DFT results

We ran DFT (r2SCAN) on Gd$_2$ZnPo$_2$O$_6$(SO$_4$)$_2$ in P-1 and found that its θ$_{CW}$ is -1.6 K.